Calculated properties

Within r2SCAN, ZrO(SO4) in C2/c is found to have an elastic stiffness C46 of -33.8 GPa.
Within r2SCAN, HfSb2 in P4/nmm is found to have an elastic stiffness C11 of 141 GPa, an elastic stiffness C12 of 92.5 GPa, an elastic stiffness C13 of 45.5 GPa, an elastic stiffness C33 of 192 GPa, an elastic stiffness C44 of 20.8 GPa and an elastic stiffness C66 of 77.1 GPa.
Within TM, Sc4RuCu2Zn in R-3m (on the lattice of Sc4RuPd2Zn) is found to have an electronic density of states near the Fermi level (within about 0.2 eV) of 0.687 states/eV per atom.
Within r2SCAN+rVV10, Tl3LaSm2Te6 in C2/m (remark: 4f levels left out) is found to have a hull distance of 1 meV per atom, a D_calc of 7.03 g/cc and an energy of formation including the spin-orbit interaction of -1.237 eV per atom.
MnNi2Al4 in R-3m was studied in PBEsol+DMFT, where its largest persistent d-electron local moment in the paramagnet equals 1.834 Bohr magnetons, its max. instantaneous d moment equals 2.485 Bohr magnetons and its quasiparticle mass renormalisation equals 3.005.
Within r2SCAN+rVV10, C7H8MnN4O3 in P-1 is found to have an O–H nearest-neighbor distance of 0.98 Å, a N–H nearest-neighbor distance of 1.02 Å, a C–H nearest-neighbor distance of 1.08 Å, a smallest nitrogen–nitrogen separation d_min of 1.16 Å, a C–O nearest-neighbor distance of 1.26 Å and a smallest carbon–carbon separation d_min of 1.38 Å.
RaPtCm2O5 in P4/mbm was studied in r2SCAN, where its net magnetisation equals 0.00 μB per formula unit.
AgCuHgGeS4 in I-4 was studied in r2SCAN, where its lowest optical phonon frequency at Γ (imaginary shown as negative) equals 31.41 1/cm.